Simulation summary

crystal	symmetry	functional	remark	result
FeMg₃O₄	Pm-3m	DFT (PBEsol)	not the ground state	net moment 0.00 μB/formula unit
Cl₃CrCs₂I₃In	Fmm2	TPSS	another spin order may be lower	magnetic moment per formula unit 3.0 μB
BiCu₂O₆Y	R3	DFT (LDA)	-	total magnetic moment 0.00 μB/formula unit
Tl3PdBr5	Immm	r2SCAN+rVV10	-	total spin moment 0.00 μB/formula unit
BaIn₂O₆Ru	R3	DFT (r2SCAN)	the magnetic order is undecided	net magnetic moment per f.u. 0.67 μ_B
Co3SnB	Pm-3m	DFT (r2SCAN)	-	net magnetic moment 2.82 μB/formula unit
N₃Ta₂	P-4m2	DFT (r2SCAN)	-	magnetic moment 0.00 μB per formula unit
Ti6VSb2	P-62m	DFT (r2SCAN)	-	net magnetic moment 0.00 μB/formula unit
Te₄WZr	P-6m2	r2SCAN+rVV10	-	net moment 0.00 μB/formula unit
O₆TeW	P2₁/c	r2SCAN+U	-	net moment per formula unit 0.00 μB
Rh₃TiZr₂	Immm	DFT (r2SCAN)	-	magnetic moment per formula unit 0.00 μB
C₁₀H₁₇Cl₄N₃V	P-1	r2SCAN+rVV10	-	magnetic moment per formula unit 0.00 μB
BeCdTe₂	Pna2₁	r2SCAN+rVV10	-	net magnetic moment per f.u. 0.00 μ_B
WRu2Co	P-6m2	DFT (PBE)	another spin order may be lower	net magnetic moment 1.54 μB per formula unit
Li2MnCl4	I-42m	DFT (LDA)	another spin order may be lower	magnetic moment 5.00 μB/formula unit
Fe₃Hf₂Sn	P6₃/mmc	DFT (r2SCAN)	-	net moment 0.00 μB/formula unit
NSc₂	R-3m	DFT (r2SCAN)	-	net moment per formula unit 0.00 μB
MnNi₂Pt	C2/m	optB86b-vdW	another spin order may be lower	magnetic moment per formula unit 5.07 μB
Cl₂OSc₂	R-3m	r2SCAN+rVV10	the magnetic order is undecided	total spin moment per formula unit 0.86 μB
BrGeI	P3m1	HSE06+D3	-	magnetic moment per formula unit 0.00 μB
CCoU	P4₂/mmc	DFT (r2SCAN)	-	magnetic moment 1.08 μB/formula unit
AsCrMnO₆	P4₂nm	PBE+U	-	net moment 0.00 μB/formula unit
Fe₄P₁₂Pr	Im-3	DFT (PBE)	4f moments left out	total spin moment per formula unit 0.00 μB
La3Cr2AmV2O12	P2	r2SCAN+U	-	total magnetic moment per formula unit 0.00 μB